Computed values

* NiSnGe (Pnma): DFT-r2SCAN plasma frequency ω$_p$ 5.43 eV, √⟨v_F²⟩ 7.52 ×10⁵ m/s, interconnect figure of merit ρλ 13.5 ×10⁻¹⁶ Ω m², min. plasma freq. 5.19 eV, Drude plasma energy (maximum over directions) 5.68 eV, ρλ along the most favorable axis 12.4 ×10⁻¹⁶ Ω m²
* CaCrF$_6$ (#148): DFT-HSE06 largest local moment 1.62 μ_B, net magnetization 0.00 T
* RhPdSn$_2$ (#26): DFT-r2SCAN C11 139 GPa, C12 92.6 GPa, C13 132 GPa, C22 119 GPa, C23 106 GPa, C33 192 GPa
* Ag$_2$CrTe$_4$ (#74): r2SCAN+rVV10 absolute local spin moment on Cr including SOC 3.01 μ_B
* Sc$_6$Al$_2$O (#225): DFT-r2SCAN bulk modulus 84 GPa
* Ag$_6$TaVS$_8$ (#115), free carriers (electrons): r2SCAN + spin-orbit coupling (remark: The undoped crystal's own electrons and holes change the coefficient by 10 μV/K or more up to 10¹⁸ per cm³ at 600 K and up to 10¹⁹ at 900 K, and the second set's often at heavier doping and lower temperature too. Those values, of which some even have their sign reversed, hang on the gap, and on giving electrons and holes the same relaxation time. r2SCAN usually makes a gap too narrow. HSE06 gives these bands a gap of 1.84 eV; The electrons are so heavy that they may hop rather than move in bands, which the calculation assumes) thermoelectric power at 600 K and a carrier density of 1e+18 cm⁻³ -736 uV/K, thermoelectric power at 600 K and a carrier density of 1e+19 cm⁻³ -554 uV/K, thermoelectric power at 600 K and a carrier density of 1e+20 cm⁻³ -355 uV/K, thermoelectric power at 600 K and a carrier density of 1e+21 cm⁻³ -150 uV/K
* CaMgCu (#157), neutral calcium self-interstitial (Ca$_\text{i}$), 27-atom cell: DFT-PBEsol DOS near E$_F$ (about ±0.4 eV) 0.600 states/eV per atom
* Nb$_2$W$_4$Mo$_3$ (#164): DFT-PBEsol DOS near E$_F$ (about ±0.2 eV) 0.498 states/eV per atom
* TaMoB$_2$ (#12): DFT-PBEsol shear modulus 206 GPa, Young's modulus 507 GPa
* LaRu$_2$P$_2$(101) surface (#139), outermost layer P, subsurface Ru: DFT-r2SCAN surface energy 1.6 J/m2
* Ni$_5$CuAl$_4$ (#123): DFT-r2SCAN imaginary dielectric function ε$_2$ (interband only) at 3 eV 9.6, imaginary dielectric function ε$_2$ (interband only) at 5 eV 10
* P63/mmc Ta4AlC3(0001) on Fm-3m Mg2Si(111): r2SCAN+rVV10 (remark: this method failed a lab check: work of separation) work per unit area to separate the interface into two free surfaces 1.96 J/m2
* ZnVP2O7 (P-1): r2SCAN+U net magnetization 0.29 T
* Y$_8$CuIn$_3$ (#186): DFT-r2SCAN absolute value of the nuclear quadrupole coupling constant of indium 81.8 MHz, maximum indium nuclear quadrupole resonance (NQR) frequency 12.9 MHz
* Y$_6$InSi$_2$ (#71): DFT-r2SCAN Y 4d contribution to N(E$_F$) in states per eV per Y atom 0.76, In 5s contribution to N(E$_F$) in states per eV per In atom 0.017, In 5p contribution to N(E$_F$) in states per eV per In atom 0.16, Si 3p contribution to N(E$_F$) in states per eV per Si atom 0.13
* ZrTe$_3$O$_8$ (#206): DFT-PBEsol formation energy from the elements -1.7 eV/atom